Calculated properties

With HSE06, we obtain for Ga2Te5 (gallium telluride) [C2/m] a DOS within ~0.2 eV of E_F of 0.347 states/eV per atom.
Calculations on Co4AgRu5 [P4/mmm] with PBEsol yield a DOS within ~0.2 eV of E_F of 1.252 states/eV per atom, a spin polarization around the Fermi energy of -6.93 % and a maximum local spin moment of 0.888 Bohr magnetons.
Calculations on the (110) surface of Ti-W-Ru compound Ti2WRu [P4/mmm] (10.9 Å thick film) with optB88-vdW yield a DOS within ~0.2 eV of E_F of 1.135 states/eV per atom.
With HSE06, we obtain for NbF4 (niobium fluoride) [I4/mmm] a DOS within ~0.2 eV of E_F of 0.262 states/eV per atom.
With r2SCAN, we obtain for Cd3PbS3Se [P4/mmm] (in the unit cell of Cd3HgS3Se) a DOS within ~0.2 eV of E_F of 0.115 states/eV per atom.
With HISS, we obtain for Ti2Au [I4/mmm] a DOS within ~0.2 eV of E_F of 0.264 states/eV per atom and a mean magnitude of the group velocity on the Fermi surface of 6.065 10⁵ m/s.
Calculations on anti-CdI2-type Ti2O [P-3m1] with HSE06 yield a DOS within ~0.2 eV of E_F of 0.227 states/eV per atom and a mean magnitude of the group velocity on the Fermi surface of 6.007 10⁵ m/s.
Calculations on the Mo-Pt compound MoPt [P4/nmm] with PBEsol yield a DOS within ~0.2 eV of E_F of 0.589 states/eV per atom, a mean magnitude of the group velocity on the Fermi surface of 5.549 10⁵ m/s, an intraband plasma frequency ω_p (isotropic average) of 6.460 eV, an ab-plane unscreened plasma frequency of 7.192 eV, an intraband plasma frequency ω_p (E ∥ c) of 4.663 eV and an orientationally averaged ρλ figure of merit of 8.191 10⁻¹⁶ Ω m².
With r2SCAN-L, we obtain for the Al-Zr-Au compound AlZr2Au3 [P4/mmm] (remark: doubtful) a DOS within ~0.2 eV of E_F of 0.771 states/eV per atom.
Calculations on Sc2N (scandium nitride) [P63mc] (ε_biax = +3.6% in the (11-20) plane, all other strains zero) with HSE06 yield a DOS within ~0.2 eV of E_F of 0.567 states/eV per atom, an energy difference ΔE with respect to the unstrained lattice of 31.08 meV/atom and an average of the two in-plane principal stresses (tension taken as positive) of 7.932 GPa.
With r2SCAN, we obtain for the (010) surface of MnFeGe (manganese iron germanide) [Pmmn] (7.5 Å thick film) a DOS within ~0.2 eV of E_F of 0.667 states/eV per atom, a spin polarization around the Fermi energy of -44.29 % and a maximum local spin moment of 4.043 Bohr magnetons.
Calculations on the Sc-Ru-Ni-Sn compound ScRuNiSn [F-43m] with HSE06 yield a DOS within ~0.2 eV of E_F of 0.614 states/eV per atom, a mean magnitude of the group velocity on the Fermi surface of 4.543 10⁵ m/s, a second-order elastic constant C11 of 134.9 GPa, a second-order elastic constant C12 of 177.1 GPa and a second-order elastic constant C44 of 87.72 GPa.
With HSE06, we obtain for TiVC2 [P63/mmc] a DOS within ~0.2 eV of E_F of 0.499 states/eV per atom.
Calculations on the Mg-Ru-Cu-Zn compound MgRuCuZn [Pmmm] with LDA yield a DOS within ~0.2 eV of E_F of 0.426 states/eV per atom and a mean magnitude of the group velocity on the Fermi surface of 4.304 10⁵ m/s.
With SG4, we obtain for the Ag-Au-In-Sn compound AgAu4InSn2 [Pmm2] a DOS within ~0.2 eV of E_F of 0.305 states/eV per atom.
With r2SCAN, we obtain for the Fe-Pd compound Fe2Pd7 [P-62m] a DOS within ~0.2 eV of E_F of 0.588 states/eV per atom, a spin polarization around the Fermi energy of -47.71 % and a maximum local spin moment of 3.409 Bohr magnetons.